Simulation summary

When a-Fe0.8Si0.07B0.13 is calculated with DFT-r2SCAN (remark: a learned potential made the glass; this method failed its lab check), the vibrational thermal conductivity at 300 K is 0.95 W/(m·K). When the V(Fe)^{×} defect in tetragonal Al3Fe4 (space group No. 139) (4e site (0, 0, 0.14), under Fe-rich conditions) is calculated with DFT-r2SCAN, the formation energy of the unrelaxed defect is 1.76 eV and the net magnetic moment change Δμ is 2.1 μB. We ran DFT-r2SCAN on tetragonal Ga6Au2Ba (space group No. 123) and found that its DOS at the Fermi level is 0.30 per eV per atom. When tetragonal AuIr2Ti2 (space group No. 127) is calculated with DFT-r2SCAN (remark: metallic, and in good metals electrons carry most of the heat), the bulk/shear modulus ratio is 3.00, the longitudinal sound velocity vL is 4.62 km s⁻¹, the sound velocity vT (shear mode) is 2.22 km s⁻¹, the mean acoustic wave velocity is 2.49 km s⁻¹, the Debye temperature (ΘD) is 295 K and the κL,min is 0.80 W/(m·K). When CaPtF6(01-12) on a monoclinic HfZrO4(102) [ferroelectric hafnia (210)] substrate is calculated with r2SCAN+rVV10 with HSE06 band edges, the valence band discontinuity ΔEv (positive if higher in CaPtF6) is -1.19 eV and the conduction band discontinuity ΔEc (positive if higher in CaPtF6) is -2.27 eV. We ran DFT-r2SCAN on triclinic YSeO3F (space group No. 2) and found that its electron effective mass for density of states calculations is 3.3 m_e, its effective density of states for electrons at T = 300 K is 1.5e+20 cm⁻³, its energy difference between the first and second conduction bands is 0.47 eV, its effective mass of holes is 2.4 m_e, its valence band DOS mass is 4.2 m_e and its effective density of states in the valence band at 300 K is 2.1e+20 cm⁻³. We ran DFT-HSE06 on the Y(Hf) defect in non-crystalline Hf–Si–N–O (18.2 at.% Hf, 18.2 at.% Si, 18.2 at.% N and 45.5 at.% O) (site-to-site average) (remark: this method failed its lab check in oxides; a learned potential made the glass) and found that its ε(0/-) − Ev is 0.80 eV and its Ec − ε(0/-) is 3.58 eV. When rhombohedral Hg4SSe2Te (space group No. 160) is calculated with DFT-PBEsol, the formation energy is -0.16 eV atom⁻¹. When monoclinic Ga2RuSr2 (space group No. 12) is calculated with DFT-r2SCAN (remark: metallic, and in good metals electrons carry most of the heat), the bulk/shear modulus ratio is 1.87, the longitudinal sound velocity vL is 3.52 km s⁻¹, the sound velocity vT (shear mode) is 1.97 km s⁻¹, the mean acoustic wave velocity is 2.19 km s⁻¹, the Debye temperature (ΘD) is 221 K and the κL,min is 0.47 W/(m·K). When AlInAs2(100) [zincblende (110)] on an orthorhombic BaTiO3(100) substrate is calculated with r2SCAN+rVV10 with HSE06 band edges, the valence band discontinuity ΔEv (positive if higher in AlInAs2) is 3.12 eV and the conduction band discontinuity ΔEc (positive if higher in AlInAs2) is 1.01 eV. When hexagonal MoBaO3 (space group No. 194) is calculated with DFT-r2SCAN, the volume is 13.6 Å^3/atom. When trigonal ZnHgCd4Te6 (space group No. 156) is calculated with DFT-PBEsol, the volume is 33.2 Å^3/atom. When orthorhombic TiHfN (space group No. 65) is calculated with DFT-r2SCAN, the interband contribution to ε2 at 0.5 eV is 31, the interband contribution to ε2 at 0.75 eV is 25, the interband contribution to ε2 at 1 eV is 23, the interband contribution to ε2 at 1.25 eV is 21, the interband contribution to ε2 at 1.5 eV is 18 and the interband contribution to ε2 at 2 eV is 16. When rhombohedral Fe8Ta3Hf (space group No. 160) is calculated with DFT-r2SCAN, the volume is 13.7 Å^3/atom. We ran DFT-HSE06 on the Pd(Zr) defect in non-crystalline Zr–O (33.3 at.% Zr and 66.7 at.% O) (remark: this method missed its lab check; a learned potential made the glass; often inside a band) and found that its trap level σ over sites (vertical transition -2 → -3, energies from Ev) is 0.25 eV. When RuAl2 (space group Fm-3m) is calculated with MACE-MPA-0 (machine-learned potential), the volume is 16.9 Å^3/atom.